Computed values

When orthorhombic Mg6In5Bi in Cmmm, No. 65 is calculated with r2SCAN meta-GGA, the wavelength of the reflectance dip is 730 nm and the reflectance at the dip is 74 %. We ran r²SCAN shifted to the HSE06 gap on monoclinic Ca3Nd2PuN6 in C2/m, No. 12 (remark: 4f levels left out) and found that its calculated blueshift of the absorption onset from the bandgap is 0.24 eV, its direct-transition absorption onset at α = 10 × 10⁴ cm⁻¹ is 1.66 eV, its direct-transition absorption coefficient α(589 nm) is 6.3 per μm and its η_max of an ideal 0.5 μm thick solar cell (direct transitions only) is 24.8 %. When Mg4RhPtSi2 in P-6m2 is calculated with r2SCAN meta-GGA, the rigidity modulus is 69.8 GPa, the elastic modulus is 171 GPa, the Poisson's ratio σ is 0.23, the D_calc is 5.59 g/cm^3, the bulk modulus under hydrostatic loading is 98.2 GPa and the universal elastic anisotropy (AU) is 0.28. We ran r2SCAN meta-GGA on tetragonal Hf2TiAuN in P4/mmm, No. 123 and found that its density of states at the Fermi level is 0.40 per eV per atom.